First-principles data

At the r2SCAN+rVV10 level, P-6m2 WN(10-12) on Pm-3m SrTiO3(100) shows a shortest nearest-neighbor distance across the interface of 1.95 Å and an interface dipole barrier of 0.35 eV.